First-principles data

Task: estimate the r²SCAN result for tetragonal intermetallic La$_{2}$Pt$_{3}$ZnSn$_{4}$ [No. 115].
Answer: cell volume (10 atoms) 227.9 Å³

Task: estimate the GGA-PBEsol result for orthorhombic CaAg$_{2}$Ge$_{2}$ (calcium silver germanide) [No. 69].
Answer: unit cell volume (Z = 4) 396.5 Å³

Q: What does GGA-PBEsol give for cubic K$_{2}$NbRuO$_{6}$ (potassium niobium ruthenium oxide) [No. 225]?
A: The conventional cell volume is 480.2 Å³, the number of formula units Z is 4 and the volume per atom is 12.01 Å³.

Q: What does r²SCAN give for MgLu2Zn [Fm-3m]?
A: The cell volume is 366.6 Å³ and the number of atoms in the cell is 16.

Q: What does PET-MAD-S 1.6 (machine-learned potential) give for hexagonal Sn (tin) [No. 191]?
A: The unit cell volume is 27.45 Å³ and the number of atoms in the cell is 1.

Q: What does r²SCAN give for monoclinic NaPO$_{3}$ (sodium metaphosphate) [No. 15]?
A: The unit cell volume is 786.6 Å³ and the number of atoms in the cell is 60.

Q: What does DFT-LDA give for Na2BiAsSnS6 [P3]?
A: The unit cell volume is 246.7 Å³ and the number of formula units Z is 1.

Q: What does HSE give for tetragonal Sr$_{2}$SeF$_{2}$ [No. 139]?
A: The unit cell volume is 208.0 Å³, the number of formula units Z is 2 and the volume per atom is 20.80 Å³.

Q: What does SevenNet-l3i5 (machine-learned potential) give for VCoNi2Si5 [Imm2]?
A: The unit cell volume (18 atoms) is 237.4 Å³.

Q: What does revPBE give for monoclinic FeMnO$_{2}$ (iron manganese oxide) [No. 12]?
A: The unit cell volume is 85.53 Å³ and the number of atoms in the cell is 8.

Q: What does optPBE-vdW give for C11b U$_{2}$Mo?
A: The cell volume V (Z = 2) is 116.4 Å³.

Task: estimate the r²SCAN result for tetragonal intermetallic CaMgAg$_{2}$ [No. 123].
Answer: cell volume (Z = 1) 86.12 Å³